DFT results

Within r²SCAN+U, Mn2Ti3VP6O24 (No. 1) is found to have a Vzz at the V nucleus of 7.05 ×10²¹ V/m², an electric field gradient asymmetry η at the vanadium nucleus of 0.95, a V NQCC (absolute value) of 8.86 MHz and a highest pure quadrupole resonance frequency of vanadium of 1.72 MHz. In experiments on CdPo (F-43m), the density is 7.2 g/cm³ (sphalerite). CdPo (No. 216) was studied in r²SCAN+rVV10, where its calculated density equals 7.08 g/cc, its decomposition energy (negative if stable) equals -179 meV per atom and its cohesion energy equals 2.19 eV atom⁻¹. CrGe2F6 (No. 15) was studied in r²SCAN+U+rVV10, where its fluorine 2p occupation number per atom equals 5.6 and its F 2p-band center vs. VBM (occupied states) equals -6.07 eV. PaCs3Te8 (No. 121) was studied in r²SCAN+rVV10, where its energy above the hull (EAH) equals 24 meV per atom, its cohesion energy equals 3.31 eV atom⁻¹, its calculated density equals 5.19 g/cc and its ΔEf with SOC equals -0.880 eV atom⁻¹. Within r2SCAN, ZrPd2 (I4/mmm) (remark: without LO-TO splitting) is found to have a highest phonon wavenumber at q = 0 (without LO–TO splitting) of 179 1/cm. Sn3NiCa (No. 65) was studied in r2SCAN, where its ωp equals 4.07 eV, its vF,rms equals 6.86 ×10⁵ m/s, its ρλ equals 22.0 ×10⁻¹⁶ Ω m², its min. plasma freq. equals 2.25 eV, its largest principal value of ωp equals 5.03 eV and its ρ0λ along the best axis equals 15.4 ×10⁻¹⁶ Ω m². CuYOS (No. 4) was studied in r2SCAN, where its shortest Cu–S distance equals 2.12 Å and its shortest Y–O distance equals 2.24 Å. apatite-type NaSr3GdP3O12F was studied in r2SCAN, where its NV (300 K) equals 1.4e+21 cm⁻³, its separation of the two highest valence bands in the VBM spin channel equals 0.00 eV and its splitting between the highest spin-up and highest spin-down valence states equals 0.02 eV. Within HSE06, SrCeP2O8 (No. 12) is found to have a computed band-gap energy of 3.10 eV. AlZr (No. 123) was studied in r²SCAN with the RPA's correction, where its mean energy of a vacancy set including the random-phase approximation correction equals 1.85 eV. Within r2SCAN, CuNiCo (No. 156) is found to have a bare Drude plasma energy of 5.08 eV, an unscreened plasma energy (minimum over polarisation directions) of 2.74 eV, a lowest bulk plasmon energy of 11.27 eV, a plasmonic figure of merit −ε′/ε″ at 633 nm of 0.63, a solar absorptance αs (opaque) of 29 % and a T_vis of a 10 nm film of 20 %. La5Pt2Au2 (Cmce) was studied in r2SCAN, where its lanthanum 5d occupation number per atom equals 2.2, its DOS-weighted average of E − EF over occupied La 5d states equals -2.20 eV, its lanthanum 4f occupation number per atom equals 0.2, its DOS-weighted average of E − EF over occupied La 4f states equals -2.17 eV, its platinum 5d occupation number per atom equals 8.9 and its DOS-weighted average of E − EF over occupied Pt 5d states equals -3.56 eV. Experimentally, Bi2S3 (Pnma) has a thermal conductivity of 2 W/(m K). Bi2S3 (Pnma) was studied in Boltzmann equation in r²SCAN+rVV10, where its relative coherence contribution to the lattice thermal conductivity at room temperature (BTE, r2SCAN) equals 17.35 %, its average phonon linewidth-to-frequency ratio at room temperature from the Boltzmann transport equation with r2SCAN equals 4.20 % and its r2SCAN BTE lattice thermal conductivity at room temperature, averaged over x, y and z equals 1.38 W/(m·K). Within r2SCAN, Ga2Ru2La2C (No. 12) is found to have a Vzz at the C nucleus of -3.13 ×10²¹ V/m² and an electric field gradient asymmetry η at the carbon nucleus of 0.29. In experiments on AuIn2 (Fm-3m), the formation enthalpy is -18 kcal/mol (298.15 K). Within HSE06, AuIn2 (I4/mcm) is found to have a formation energy of -0.18 eV atom⁻¹. Al0.8125Ga0.1875As0.0625Sb0.9375/AlGaSb (Al fraction 0.125) on a (110) GaSb substrate was studied in HSE06 + SOC, where its electron barrier from Al0.8125Ga0.1875As0.0625Sb0.9375 into Al0.125Ga0.875Sb equals -0.365 eV, its hole barrier from Al0.8125Ga0.1875As0.0625Sb0.9375 into Al0.125Ga0.875Sb equals -0.346 eV, its computed Eg(Al0.8125Ga0.1875As0.0625Sb0.9375) equals 1.424 eV and its computed Eg(Al0.125Ga0.875Sb) equals 0.714 eV. The (001) surface of BaAuBiSe3 (P21/m) (9.1 Å film) was studied in PBEsol, where its computed band-gap energy equals 1.12 eV. Within r²SCAN with HSE06 band edges, a Pm-on-Cd substitution (Pm_Cd) in ordered Mg0.5Cd0.5O (No. 160) (in the growth regime where the defect forms most readily) (remark: further charges may be stable) is found to have an E_form at the VBM (q = +1) of -1.45 eV. Within evGW0, AlSiP (No. 156) is found to have a computed band-gap energy of 1.95 eV. Al3W2V4 (No. 2) was studied in r2SCAN, where its bare Drude plasma energy equals 3.09 eV, its unscreened plasma energy (minimum over polarisation directions) equals 2.72 eV, its lowest bulk plasmon energy equals 20.07 eV, its solar absorptance αs (opaque) equals 42 %, its T_vis of a 10 nm film equals 19 % and its energy width ΔE of the hyperbolic window equals 0.00 eV. C4MnNS5 (No. 15) was studied in HSE06, where its computed Eg (direct) equals 2.021 eV and its hole eff. mass (directional harmonic avg.) equals 2.651 m_0. Within r²SCAN+rVV10, I41/amd ZrSiO4(100) on F-43m InAs(110) is found to have a work of separation W_sep of 0.88 J/m2, a shortest distance across the interface of 2.19 Å and an interface dipole barrier of 0.15 eV. FeMnV6 (No. 139) was studied in r2SCAN, where its C11 equals 211 GPa, its C12 equals 85.9 GPa, its C13 equals 60.7 GPa, its C33 equals 269 GPa, its C44 equals 65.9 GPa and its C66 equals 101 GPa. Within PBEsol, CaCs2H2F2 (No. 139) (pressurized to 2 GPa) is found to have a computed Eg (direct) of 3.314 eV.